r²SCAN gives Mg3 Pd2 Pt1 (space group P-3m1, trigonal) a palladium 4d density of states at the Fermi energy per eV per palladium atom of 0.20 and a platinum 5d density of states at the Fermi energy per eV per platinum atom of 0.22.

r²SCAN gives the La2 O3 (1 0 1) surface (space group P4₂/nmc, tetragonal) a surface energy of 0.69 J m-2.

r²SCAN predicts that Al2 Au2 Ca1 Mg1 (space group P-3m1, trigonal) has a real dielectric function ε_1(633 nm) of -9.7 and an imaginary dielectric function ε_2(633 nm) of 15.

r2SCAN+rVV10 predicts that Ba2 Bi5 Pt1 (space group I4mm, tetragonal) has a V/N of 34.2 Å^3/atom.

r²SCAN predicts that O1 Sc4 Sn1 Zn1 (space group Cmcm, orthorhombic) has a D(E_F) of 0.32 per eV per atom.

GGA-PBEsol predicts that Ag3Cu3Ga2 (space group Pmmm) has an enthalpy of formation of 0.00 eV per atom.

HSE gives a N_Se center in Cu1 La1 O1 Se1 (space group P4/nmm, tetragonal) (remark: further charges may be stable) an ε(0/-) − E_v of 0.80 eV and an E_c − ε(0/-) of 1.91 eV.

r²SCAN gives the Ni2 Sn1 Tb2 (1 1 0) surface (space group P4/mbm, tetragonal) (half a layer of Tb termination above 2 Sn) a WF of 3.83 eV.

r²SCAN gives Cr3 Na4 Se8 V1 (space group R-3m, rhombohedral) an occupation n_3d per Cr atom of 4.7, a VBM-referenced center of mass of the occupied Cr 3d partial DOS of -2.15 eV, an occupation n_3d per V atom of 3.6, a VBM-referenced center of mass of the occupied V 3d partial DOS of -1.54 eV, an occupation n_4p per Se atom of 4.9 and a VBM-referenced center of mass of the occupied Se 4p partial DOS of -2.66 eV.

r2SCAN+rVV10 predicts that C12H5Cl2N5O7 (space group P-1) has a m_e* (4° from [101]) of 4.5 m0, a m_e* (14° from [110]) of 13 m0 and a m_e* (23° from [1−1−1]) of 18 m0.

HSE12s predicts that Hg1 Mg1 Se3 Te1 Zn2 (space group P1, triclinic) (remark: doubtful: it includes the strain energy of another functional's geometry) has an E_rel (reference: Cm ordering, 67% unlike pairs) of -4.688 meV/atom.

r²SCAN predicts that As2 Sc1 Y1 (space group R-3m, rhombohedral) has a distance between the nearest scandium and arsenic atoms of 2.77 Å and a distance between the nearest yttrium and arsenic atoms of 2.88 Å.

r²SCAN gives ordered Ca₄As₀.₅P₂.₅ (space group I-4, tetragonal) an imaginary part of the interband dielectric function at 0.5 eV of 42, an imaginary part of the interband dielectric function at 0.75 eV of 9.1, an imaginary part of the interband dielectric function at 1 eV of 5.8, an imaginary part of the interband dielectric function at 1.25 eV of 4.2, an imaginary part of the interband dielectric function at 1.5 eV of 1.3 and an imaginary part of the interband dielectric function at 2 eV of 0.25.

r²SCAN gives CsAgZrS3 (space group P21/m) a net magnetization of 0.00 Bohr magnetons per atom.

HISS gives Ni1 Pt2 W1 (space group I4/mmm, tetragonal) (at the lattice parameters of TaPt₂Ni) a density of states N(E) averaged over approximately E_F ± 0.2 eV of 0.359 states/eV per atom, a spin polarisation of the electronic states near the Fermi level of 32.01 % and a maximum local spin moment of 0.540 μB.

HSE06 + SOC predicts that n-type carriers in Hg1 Mg2 Se5 Zn2 (space group I-4m2, tetragonal) has a peak τ-scaled power factor σS²/τ at 300 K of 1.6 ×10¹⁰ W/(m K² s), a peak τ-scaled power factor σS²/τ at 600 K of 4.2 ×10¹⁰ W/(m K² s) and a peak τ-scaled power factor σS²/τ at 900 K of 7.1 ×10¹⁰ W/(m K² s).